{"formula": "TiIrGe", "sg": "Pnma, orthorhombic", "xc": "r²SCAN", "rigidity modulus [GPa]": 82, "Young's modulus E [GPa]": 217}